face-centered cubic Pt(111)/cubic LuRh2(111) stack; r2SCAN+rVV10; work of separation: 5.56 J/m²; shortest distance across: 2.61 Å; contact potential: 1.88 eV
Ta3In in No. 123, (100) plane strained biaxially by -2.4%; DFT (PBEsol); lowest optical phonon at the zone centre (negative if imaginary): 109.3 cm⁻¹
AgAl4 in Immm; r2SCAN meta-GGA; absorption of a small sphere in water (400 to 700 nm): 5.9 μm²/μm³; absorption of a small sphere in water (700 to 1350 nm): 1.4 μm²/μm³
Cd2ZnSTe2 in No. 119; r2SCAN meta-GGA; formation energy: -0.63 eV per atom
Y3ZnIn2 in No. 123; r2SCAN meta-GGA (remark: the crystal is unstable); energy given off on taking up H2: 2.32 eV per molecule
CdBeTe2 in No. 122; r2SCAN+rVV10; field gradient Vzz (Te): 2.32 ×10²¹ V/m²; field gradient's asymmetry (Te): 0.86
ordered LaGa0.25Al0.75 in No. 25; r2SCAN meta-GGA; elastic constant (C11): 90.6 GPa; elastic constant (C12): 23.8 GPa; elastic constant (C13): 26.1 GPa; elastic constant (C22): 70.8 GPa; elastic constant (C23): 30.8 GPa; elastic constant (C33): 76.8 GPa
Ba4Zn3Ga2 in No. 12; r2SCAN meta-GGA; hydrostatic bulk modulus: 24.3 GPa
Mn4Co3Fe in No. 123; PET-OMat-S (machine-learned potential); shear modulus (Hill average): 96.11 GPa; Young's modulus (Hill average): 242.4 GPa; elastic constant C11: 262.6 GPa; elastic constant C12: 124.2 GPa; elastic constant C13: 122.3 GPa; elastic constant C33: 258.9 GPa
Mg2Am3Sb3O14 in No. 166; r2SCAN meta-GGA; volume: 12.6 Å³ per atom
LiAcPuO5 in No. 15; r2SCAN meta-GGA; formation energy: -2.96 eV per atom
HfTaS2Se2 in No. 8, 2D sheet, layer number N = 1; r2SCAN+D3(BJ); cleavage energy: 0.40 J/m²
SrBi6O4(PO4)4 in No. 2, interstitial O (O_{i}), at the defect's most favorable μ limit; r2SCAN with HSE06 band edges; formation energy with Fermi level at valence band top (charge -2): 7.14 eV
Cs2RbIrH6 in No. 225; r2SCAN meta-GGA; formation energy: -0.44 eV per atom
KLiS in No. 129; r2SCAN meta-GGA; quadrupole coupling size (Li): 0.071 MHz; highest NQR line (Li): 0.036 MHz; field gradient Vzz (S): 0.68 ×10²¹ V/m²; field gradient's asymmetry (S): 0.00; quadrupole coupling size (S): 1.14 MHz; highest NQR line (S): 0.572 MHz
Li2BaSi in No. 59, n-type carriers; HSE06 + SOC; Seebeck coefficient at 600 K (doping 1e+18 per cm³): 20 μV/K; Seebeck coefficient at 600 K (doping 1e+19 per cm³): 15 μV/K; Seebeck coefficient at 600 K (doping 1e+20 per cm³): -33 μV/K; Seebeck coefficient at 600 K (doping 1e+21 per cm³): -38 μV/K
NiPdAs in Pnma; r2SCAN meta-GGA; plasma frequency: 4.28 eV; rms Fermi velocity: 4.15 ×10⁵ m/s; resistivity times mean free path: 11.8 ×10⁻¹⁶ Ω m²; lowest plasma frequency: 4.08 eV; highest plasma frequency: 4.63 eV; resistivity times mean free path along best axis: 10.9 ×10⁻¹⁶ Ω m²
stannite-type Cu2ZnSiTe4, Si-on-Zn antisite defect (Si_{Zn}); r2SCAN+rVV10 with HSE06 band edges; zero phonon line (electron capture at charge +1): 0.63 eV; relaxation energy (electron capture at charge +1): 0.36 eV
AgPtCl2F4 in No. 12; HSE06 hybrid DFT; computed band gap: 0.37 eV
NaAuPo in No. 62; r2SCAN+rVV10; volume: 29.6 Å³ per atom
Rb2TbSbTe4 in P2/m; r2SCAN+rVV10; electron mass (along b): 0.15 m_e; electron mass (at 5° from a): 0.30 m_e; electron mass (at 5° from the normal to the ab plane): 0.64 m_e
CdHg2Zn2Te5 in No. 160; DFT (PBEsol); lowest optical phonon at the zone centre (negative if imaginary): 18.16 cm⁻¹
CaCuGe in No. 194; r2SCAN meta-GGA; states at the Fermi level per eV per atom of its element (Ca 3d): 0.30; states at the Fermi level per eV per atom of its element (Cu 3d): 0.18; states at the Fermi level per eV per atom of its element (Ge 4s): 0.016; states at the Fermi level per eV per atom of its element (Ge 4p): 0.86
TmCr4Al8 in No. 139; r2SCAN meta-GGA; mean field temperature without 4f moments: 2790 K; Curie Weiss temperature without 4f moments: -1560 K; magnon bandwidth: 603 meV
LiEuBi in No. 62; r2SCAN+rVV10; bulk modulus: 35 GPa
Zr2Pt2GaSb in No. 122; r2SCAN meta-GGA; mean Bader charge (Zr): 1.78 e; mean Bader charge (Pt): -1.80 e; mean Bader charge (Ga): 0.17 e; mean Bader charge (Sb): -0.11 e
Ca6Cu3N5 in No. 105; r2SCAN meta-GGA; switching barrier upper bound: 279 meV/atom; polar well depth upper bound: 264 meV/atom; non-polar reference's energy above the crystal: 264 meV/atom
AuInS2 in P2/c; r2SCAN shifted to the HSE06 gap; refractive index at 589 nm (along b): 2.85; refractive index at 589 nm (at 16° from c): 3.06; refractive index at 589 nm (at 11° from a): 3.22
Sc3CoGa5 in No. 189, dilute Cu impurity; r2SCAN meta-GGA (remark: it replaces Co; with a chemical potential of -0.62 eV for the replaced atom); heat of solution from its element: -0.85 eV
C14H15Cl2N3Zn in No. 2; r2SCAN+rVV10; electrons per atom (filled shells, N 2p): 3.3; band centre from the valence band top (filled shells, N 2p): -5.32 eV; electrons per atom (filled shells, H 1s): 0.7; band centre from the valence band top (filled shells, H 1s): -6.23 eV; electrons per atom (filled shells, Zn 3d): 10; band centre from the valence band top (filled shells, Zn 3d): -6.06 eV
zinc-blende Si0.5Ge0.5, P–P defect pair (P_{Si}–P_{Si}), ordered arrangement of the alloy atoms; HSE06 hybrid DFT (remark: P_Si–P_Si(+2) can rearrange into a lower defect; P_Si–P_Si can rearrange into a lower defect; shallow levels aren't counted); highest stable charge: 2 e
Y4CoSi2 in No. 4; r2SCAN meta-GGA; density: 4.76 g/cm³; energy above competing phases: 39 meV/atom; cohesive energy: 4.95 eV/atom; states at Fermi level: 0.42 per eV per atom